Simulation summary

Calculations on orthorhombic Ga2Sr3Zn (#65) with r²SCAN yield a worst-axis resistivity scaling figure of merit ρ0 × λ of 15.8 ×10⁻¹⁶ Ω m².
Calculations on rhombohedral IrPd3Se8 (#166) with r2SCAN+rVV10 yield a worst-axis resistivity scaling figure of merit ρ0 × λ of 68.9 ×10⁻¹⁶ Ω m².
Calculations on tetragonal ErIrSi3 (#107) (-0.8% uniaxial deformation along [001]) with PBEsol yield a lattice parameter along the a axis of 4.146 angstrom, a length of lattice vector c of 9.719 angstrom, a volumetric mass density of 8.819 g/cm³, a nearest-neighbor distance averaged over all atoms of 2.471 angstrom, a shortest Ir–neighbor distance in the first coordination shell of 2.308 angstrom and a distance from iridium to the furthest atom in its first coordination sphere of 2.346 angstrom.
Calculations on monoclinic strontium cyanamide (SrCN2) (#12) with G0W0 with the Bethe-Salpeter equation (from r2SCAN) yield a lowest direct excitonic transition energy from G₀W₀ and the Bethe–Salpeter equation of 5.54 eV and a theoretical excitonic binding energy entering the optical bandgap of 1.18 eV.
With r2SCAN+rVV10, we obtain for Pm-3m YbPd(110) on Pnma YScO3(001) a shortest film–substrate distance of 2.18 angstrom and an interface dipole potential of 0.15 eV.
With r2SCAN+U, we obtain for orthorhombic O7SrV3(110) (#62) (O-terminated, with V beneath) a surface energy σ of 0.89 J m⁻².
With r²SCAN, we obtain for tetragonal PdSb3Zr2 (#115) a volume of 22.5 A^3/atom.
With SevenNet-l3i5 (machine-learned potential), we obtain for the neutral Co vacancy (V(Co)) (site 4 of 7) in orthorhombic Co7Ir5 (#25) (Ir-rich environment, 48 atoms per supercell) a defect formation energy of 1.50 eV.
With PBEsol, we obtain for tetragonal CdMgS4Zn2 (#111) (-1% (001) biaxial strain) a theoretical direct gap Eg,dir of 1.973 eV.
With r2SCAN+U, we obtain for rhombohedral Ba2Ni2O5 (#155) a volume of 18.6 A^3/atom.
Calculations on tetragonal Fe4Pd4Rh (#139) with r²SCAN yield a magnitude of the Pd quadrupole coupling constant of 49.0 MHz and a frequency of the uppermost Pd NQR line of 14.5 MHz.
Calculations on mobile electrons in cubic CdTe4Zn3 (#215) with r2SCAN with spin–orbit coupling yield a Seebeck coefficient S at T = 900 K and doping concentration 1e+18 cm⁻³ of -372 uV/K, a Seebeck coefficient S at T = 900 K and doping concentration 1e+19 cm⁻³ of -192 uV/K and a Seebeck coefficient S at T = 900 K and doping concentration 1e+20 cm⁻³ of -110 uV/K.